Computed values

| compound | space group | theory | result |
|---|---|---|---|
| Bi2RuNiZr2 | I-42d | r2SCAN meta-GGA | field gradient Vzz (Bi) -11.6 ×10²¹ V/m²; field gradient's asymmetry (Bi) 0.95; quadrupole coupling size (Bi) 119 MHz; highest NQR line (Bi) 18.2 MHz |
| C8H8ClN3O5Ru | P-1 | r2SCAN+rVV10 | field gradient Vzz (Ru) 7.23 ×10²¹ V/m²; field gradient's asymmetry (Ru) 0.91; quadrupole coupling size (Ru) 80.4 MHz; highest NQR line (Ru) 21.6 MHz; field gradient Vzz (Cl) 15.2 ×10²¹ V/m²; field gradient's asymmetry (Cl) 0.07 |
| SnFe3Zr2 | P63/mmc | r2SCAN meta-GGA | field gradient Vzz (Sn) -2.19 ×10²¹ V/m²; field gradient's asymmetry (Sn) 0.00 |
| CaCuGe3 | P2/m | r2SCAN meta-GGA | field gradient Vzz (Ca) -0.43 ×10²¹ V/m²; field gradient's asymmetry (Ca) 0.68; quadrupole coupling size (Ca) 0.424 MHz; highest NQR line (Ca) 0.086 MHz; field gradient Vzz (Cu) -2.28 ×10²¹ V/m²; field gradient's asymmetry (Cu) 0.10 |